[r²SCAN with HSE06 band edges] CuHg2GaS4 in I-4, mercury vacancy, site 2c at 0 0.5 0.25, in the growth that favours it most: formation energy with Fermi level at valence band top (charge +2) = 1.80 eV, formation energy with Fermi level at valence band top (charge +1) = 1.90 eV, formation energy with Fermi level at valence band top (charge 0) = 1.74 eV, formation energy with Fermi level at valence band top (charge -1) = 1.87 eV, formation energy with Fermi level at valence band top (charge -2) = 2.07 eV
[r²SCAN with HSE06 band edges] monoclinic Ga2Se3, selenium-on-gallium antisite defect, site 4a at 0.03 0.25 0.5, in the growth that favours it most: formation energy with Fermi level at valence band top (charge -3) = 5.96 eV
[r²SCAN+rVV10 with HSE06 band edges] ordered SnTe0.5S1.5 in C2/m, aluminum substituting for tin, site 4i at 0.25 0 0.5, in the growth that favours it most: formation energy with Fermi level at valence band top (charge +1) = 1.53 eV, formation energy with Fermi level at valence band top (charge 0) = 1.13 eV, formation energy with Fermi level at valence band top (charge -1) = 1.53 eV
[r²SCAN with HSE06 band edges] NaVO2F2 in P2_1, sodium vacancy, in the growth that favours it most: formation energy with Fermi level at valence band top (charge 0) = 2.30 eV, formation energy with Fermi level at valence band top (charge -1) = 3.46 eV
[r²SCAN with HSE06 band edges] sulvanite-type Cu3TaS4, fluorine substituting for sulfur, in the growth that favours it most: formation energy with Fermi level at valence band top (charge +1) = 0.52 eV, formation energy with Fermi level at valence band top (charge 0) = 2.53 eV, formation energy with Fermi level at valence band top (charge -1) = 5.07 eV
[r²SCAN with HSE06 band edges] Ca2BiGaO6 in P2_1/c, gallium-on-bismuth antisite defect, in equilibrium with the phases into which the crystal would decompose: formation energy with Fermi level at valence band top (charge +3) = 0.12 eV, formation energy with Fermi level at valence band top (charge +2) = -0.29 eV, formation energy with Fermi level at valence band top (charge +1) = 0.70 eV, formation energy with Fermi level at valence band top (charge 0) = 2.14 eV, formation energy with Fermi level at valence band top (charge -1) = 3.88 eV, formation energy with Fermi level at valence band top (charge -2) = 5.37 eV
[r²SCAN with HSE06 band edges] rock-salt CaO in Fm-3m, Cl on O's site, in the growth that favours it most (remark: further charges may be stable): formation energy with Fermi level at valence band top (charge +1) = -2.44 eV, formation energy with Fermi level at valence band top (charge 0) = 2.83 eV
[r²SCAN with HSE06 band edges] tilasite (CaMg(AsO4)F), sulfur substituting for fluorine, in the growth that favours it most (remark: further charges may be stable): formation energy with Fermi level at valence band top (charge +3) = -3.68 eV, formation energy with Fermi level at valence band top (charge +2) = -0.93 eV, formation energy with Fermi level at valence band top (charge 0) = 4.19 eV, formation energy with Fermi level at valence band top (charge -1) = 7.78 eV
[r²SCAN+rVV10 with HSE06 band edges] Sr4As2O in I4/mmm, sulfur substituting for arsenic, in the growth that favours it most: formation energy with Fermi level at valence band top (charge +1) = -0.87 eV, formation energy with Fermi level at valence band top (charge 0) = 0.96 eV
[r²SCAN with HSE06 band edges] orthorhombic LaYO3 in Pnma, yttrium-on-lanthanum antisite defect, in the growth that favours it most (remark: further charges may be stable): formation energy with Fermi level at valence band top (charge 0) = 0.52 eV
[r²SCAN with HSE06 band edges] Sr2GeO4 in Fddd, interstitial germanium, in the growth that favours it most (remark: further charges may be stable): formation energy with Fermi level at valence band top (charge +4) = -5.31 eV, formation energy with Fermi level at valence band top (charge +3) = -3.11 eV, formation energy with Fermi level at valence band top (charge +2) = -2.43 eV, formation energy with Fermi level at valence band top (charge +1) = 1.35 eV, formation energy with Fermi level at valence band top (charge 0) = 3.91 eV
[r²SCAN with HSE06 band edges] MgGeAs2 in I-42d, interstitial Ge, in the growth that favours it most (remark: further charges may be stable): formation energy with Fermi level at valence band top (charge +2) = 1.57 eV, formation energy with Fermi level at valence band top (charge +1) = 2.32 eV, formation energy with Fermi level at valence band top (charge 0) = 3.30 eV